| Compound | Space group | Method | Result |
|---|---|---|---|
| Rb2LiScCl6 | Fm-3m | r2SCAN+rVV10 | dNN(Sc–Cl) 2.48 Å; dNN(Li–Cl) 2.53 Å; dNN(Rb–Cl) 3.54 Å |
| K4Pu3TiTe8 | R-3m | r2SCAN+rVV10 | dNN(Ti–Te) 2.94 Å; dNN(Pu–Te) 3.13 Å; dNN(K–Te) 3.44 Å |
| ordered NpBr0.5Cl2.5 | Pm | r2SCAN+rVV10 | dNN(Np–Cl) 2.88 Å; dNN(Np–Br) 3.04 Å |
| C7H5ClN2O3 | P21/c | r2SCAN+rVV10 | dNN(H–N) 1.01 Å; dNN(C–H) 1.08 Å; dNN(O–N) 1.22 Å; dNN(C–O) 1.24 Å; smallest carbon–carbon separation d_min 1.38 Å; dNN(C–Cl) 1.71 Å |
| FeCo | P21/m | DFT (r2SCAN) | dNN(Fe–Co) 2.43 Å |
| Ti4VFe5 | P4/mmm | DFT (r2SCAN) | dNN(V–Fe) 2.54 Å; dNN(Ti–Fe) 2.57 Å |
| Y4MgAu5 | P4/mmm | DFT (r2SCAN) | dNN(Mg–Au) 2.95 Å; dNN(Y–Au) 3.06 Å |
| CsSrAsBr6 | P312 | r2SCAN+rVV10 | dNN(As–Br) 2.66 Å; dNN(Sr–Br) 3.03 Å; dNN(Cs–Br) 3.55 Å |
| Rb2Cu3CrF12 | C2/m | r2SCAN+U | dNN(Cr–F) 1.89 Å; dNN(Cu–F) 1.89 Å; dNN(Rb–F) 2.89 Å |
| C7H9N2NaO6 | P-1 | r2SCAN+rVV10 | dNN(O–H) 0.98 Å; dNN(N–H) 1.02 Å; dNN(C–H) 1.08 Å; dNN(O–N) 1.23 Å; dNN(C–O) 1.26 Å; dNN(C–N) 1.37 Å |
| SnN2Te2 | C2/m | r2SCAN+rVV10 | smallest nitrogen–nitrogen separation d_min 1.09 Å; dNN(Sn–Te) 2.94 Å |
| Ni3Rh3Ga2 | Pmmm | DFT (r2SCAN) | smallest nickel–nickel separation d_min 2.50 Å; dNN(Ni–Rh) 2.52 Å; dNN(Rh–Ga) 2.52 Å |